- AgMg2InS4 [Pmn21], temperature: 300, bands: hse06, carriers: holes, doping: 19: perturbation theory (r2SCAN) electronic dielectric constant supplied to AMSET 4.8
- half-Heusler TiNiGe: GGA-PBEsol formation enthalpy -0.74 eV atom⁻¹
- SrSn$_{2}$Br$_{6}$ [C2/m]: r²SCAN electron effective mass 0.63 m0
- Na2SO4 [C2]: HSE calculated band gap 6.59 eV
- MoVC2 [R-3m]: PET-MAD-S 1.6 (machine-learned potential) (remark: without LO-TO splitting) ω$_{max}$(Γ) 680 cm^-1
- GeHf2N4 [I-42d]: GGA-PBE frequency of the lowest Γ-point optical mode (negative values denote imaginary frequencies) 72.26 cm^-1, average electronic part of the relative permittivity 7.549, polarization-averaged long-wavelength refractive index 2.748
- YSbO$_{2}$I$_{2}$ [Cm]: optB86b-vdW density ρ 5.84 g cm⁻³
- GaTeI [Pnma]: HSE calculated band gap 2.33 eV